Computed values

crystal & space group & case & method & result \\
\hline
scheelite-type LuVO4 & I41/a & - & r2SCAN+U, quasi-harmonic to first order, at constant pressure, with the electrons' part, if any & constant-pressure heat capacity Cp at room temperature calculated with r2SCAN+U 111.6 J/(mol K) \\
YCrIrO6 & P-31c, #163 & - & r2SCAN+U & S_vib(50 K) 9.9 J/(mol K); S_vib(100 K) 38.7 J/(mol K); S_vib(200 K) 105.3 J/(mol K); S_vib(298 K) 165.6 J/(mol K); S_vib(600 K) 299.7 J/(mol K); S_vib(1000 K) 408.6 J/(mol K) \\
Ti2Fe3Al & P4/mmm & - & PBEsol+DMFT & Sommerfeld coefficient 18.204 mJ/(mol K²) \\
MgRuIrO6 & P-31c, #163 & - & r2SCAN & S_vib(50 K) 4.5 J/(mol K); S_vib(100 K) 24.3 J/(mol K); S_vib(200 K) 82.8 J/(mol K); S_vib(298 K) 141.3 J/(mol K); S_vib(600 K) 273.6 J/(mol K); S_vib(1000 K) 382.5 J/(mol K) \\
Hf3Pd2ZnAl3 & P-62m & - & r2SCAN & energy above the convex hull 90 meV atom⁻¹; crystal binding energy relative to isolated atoms 4.96 eV/atom; total DOS at the Fermi energy 0.44 per eV per atom; Sommerfeld parameter γ from the bare DOS at EF 9.27 mJ/(mol K²); crystal density 9.55 g/cm3; formation enthalpy with spin-orbit coupling -0.571 eV/atom \\
Ta2VMoGa2 & P-4m2 & on the lattice of Hf2VMoGa2 & PBEsol+DMFT & Sommerfeld coefficient 6.144 mJ/(mol K²) \\
Sc2RuIr & P4/mmm, #123 & - & PBEsol & average linear thermal expansion coefficient at room temperature 8.252 ppm/°C; Grüneisen parameter at room temperature 1.746; heat capacity at constant pressure (300 K) 95.28 J/(mol K); S(298.15 K) 123.84 J/(mol K) \\
Rb2LiEuI6 & Fm-3m & - & r2SCAN+rVV10 & energy above the convex hull 60 meV atom⁻¹; crystal binding energy relative to isolated atoms 2.93 eV/atom; total DOS at the Fermi energy 0.65 per eV per atom; Sommerfeld parameter γ from the bare DOS at EF 15.4 mJ/(mol K²); crystal density 4.30 g/cm3; formation enthalpy with spin-orbit coupling -1.484 eV/atom \\
Mg(HSO4)2 & P2_1/c, #14 & - & r2SCAN & S_vib(50 K) 16 J/(mol K); S_vib(100 K) 55 J/(mol K); S_vib(200 K) 130 J/(mol K); S_vib(298 K) 195 J/(mol K); S_vib(600 K) 350 J/(mol K); S_vib(1000 K) 489 J/(mol K) \\
ZrGeSb & P4/nmm, #129 & - & r2SCAN, harmonic, at constant volume & harmonic heat capacity at 298 K by r2SCAN 71.4 J/(mol K) \\
TiCuSiP & P4/nmm, #129 & - & r2SCAN & energy above the convex hull 70 meV atom⁻¹; crystal binding energy relative to isolated atoms 4.77 eV/atom; total DOS at the Fermi energy 0.22 per eV per atom; Sommerfeld parameter γ from the bare DOS at EF 2.04 mJ/(mol K²); crystal density 5.20 g/cm3 \\
Rb3K5H8 & R-3m, #166 & - & r2SCAN & S_vib(50 K) 78 J/(mol K); S_vib(100 K) 186 J/(mol K); S_vib(200 K) 333 J/(mol K); S_vib(298 K) 443 J/(mol K); S_vib(600 K) 682 J/(mol K); S_vib(1000 K) 875 J/(mol K) \\